| crystal | space group | system | theory | remark | result |
|---|---|---|---|---|---|
| Ca3Si2O7 | Ima2 | - | r2SCAN shifted to the HSE06 gap | - | energy at which direct absorption first reaches 1 per micrometre 6.95 eV; calculated absorption onset relative to the band gap 0.51 eV; energy at which direct absorption first reaches 10 per micrometre 7.71 eV; optical absorption coefficient for vertical transitions at a wavelength of 589 nm 0.00 per μm; limiting efficiency of a 0.5-micrometre-thick solar cell based on the direct absorption spectrum 0.0 % |
| Pd5B2 | C2/c | - | r2SCAN | - | K0 198 GPa |
| Y3Ag2Al | P4/mmm | Zn substituting for Ag, 1 in 8 | r2SCAN | - | DOS within ~0.4 eV of EF 0.627 states/eV per atom |
| LiSrHg2F8 | P-1 | - | r2SCAN | - | N(EF) including spin-orbit coupling 0.46 per eV per atom |
| barium calcium bismuth sulfide (Ba2Ca2Bi2S) | I4/mmm | - | r2SCAN+rVV10 shifted to the HSE06 gap | - | calculated absorption onset relative to the band gap 0.02 eV; energy at which direct absorption first reaches 10 per micrometre 1.83 eV; optical absorption coefficient for vertical transitions at a wavelength of 589 nm 20 per μm; limiting efficiency of a 0.5-micrometre-thick solar cell based on the direct absorption spectrum 30.1 % |
| Re4CN | P-6m2 | gap: HSE06, wavelength: 365, period: 100, width: 30, height: 150 | an index that was given by hand | a lower bound, with an index that was given by hand | wire-grid polarizer extinction ratio at 365 nm 67.6 dB |
| lanthanum copper nitride (La2CuN2) | I4/mmm | - | r2SCAN | - | volume-normalised absorption cross-section of a small spherical particle in water over 400–700 nm 12 μm²/μm³; volume-normalised absorption cross-section of a small spherical particle in water over 700–1350 nm 19 μm²/μm³ |
| Cu-Ag-Au compound Cu2AgAu | P2/m | - | HSE06 | - | softest optical mode frequency at q = 0 (negative if unstable) 41.79 cm^-1 |
| NiRhTeO6 | P42nm | - | r2SCAN+U | - | Curie temp. 39 K; magnetic transition temperature (MFA) 83 K; Weiss temperature 35 K |
| rubidium sodium aluminum fluoride (Rb2NaAl6F21) | C2 | O dopant on a F site (O(F)), site 4c at 0.03 0.65 0.29 | r2SCAN with HSE06 band edges | By its imaginary polar vibration the perfect crystal would distort at 0 K, and these numbers are for the undistorted form | 300 K emission peak width (FWHM) for capture of a CBM electron by the 0 charge state 0.99 eV |
| sodium strontium phosphide (NaSrP) | P-62m | - | r2SCAN + SOC | - | spin splitting of the valence band 0.00 meV; spin splitting of the conduction band 0.00 meV |
| C7H9N2NaO6 | P-1 | - | r2SCAN+rVV10 | - | exfoliation energy E_exf with the layer frozen at its bulk geometry 30.4 meV/Å²; stacking period per layer in the parent crystal 6.09 Å; closest atomic contact between neighboring layers 1.75 Å |
| potassium molybdenum arsenide (K2Mo3As3) | P-6m2 | - | r2SCAN+rVV10 | - | modulus of elasticity in shear 26.7 GPa; elastic modulus 66.5 GPa; Poisson's ratio (μ) 0.25; density ρ 5.04 g cm⁻³; bulk modulus under hydrostatic loading 37.0 GPa; AU 2.4 |
| bismuth nickel oxide (Bi2NiO6) | P42/mnm | - | r2SCAN+DMFT at 600 K, paramagnetic | - | largest instantaneous local magnetic moment along one axis from DMFT 1.86 Bohr magnetons; largest long-lived local moment of the paramagnet along a single axis from dynamical mean-field theory 1.80 Bohr magnetons; PM-phase electronic gap within DMFT 0.0 eV |
| MnFeB | Pmma | - | r2SCAN | - | magnetization M 1.62 μ_B/atom |
| scandium hafnium arsenide (Sc3Hf5As8) | R-3m | - | r2SCAN | - | ε′(633 nm) 5.0; imaginary dielectric function ε2(633 nm) 8.6 |
| Zr4NSe5 | C2/m | - | r2SCAN | - | avg. Bader vol. (Zr) 13.5 Å^3; avg. Bader vol. (N) 14.6 Å^3; avg. Bader vol. (Se) 28.6 Å^3 |
| Rb2Mo3O10 | C2/c | - | r2SCAN | - | zz component of the Rb electric-field-gradient tensor in its principal axis system 2.97 ×10²¹ V/m²; (Vxx − Vyy)/Vzz at the Rb site 0.81; Rb quadrupolar coupling constant CQ (absolute value) 9.59 MHz; highest-frequency Rb NQR line 5.30 MHz |
| lanthanum scandium indium oxide (La2ScInO6) | P21/c | - | r2SCAN | - | K0 163 GPa |
| CeIrH3 | Cmcm | - | r2SCAN | - | dNN(Ir–H) 1.67 Å; dNN(Ce–H) 2.43 Å |
| Ag6TeSe2 | C2/c | - | r2SCAN | - | density ρ 7.82 g cm⁻³ |
| Ca2TeSe | R-3m | - | r2SCAN+rVV10 | - | cell volume per atom 28.8 A^3/atom |
| hafnium cobalt ruthenium boride (Hf2CoRu5B2) | P4/mbm | - | r2SCAN | - | density of states at the Fermi level 0.40 per eV per atom |
| Ni-Cu-Al compound Ni2Cu4Al | R3m | - | HSE06 | - | magnetization M 0.16 μ_B/atom |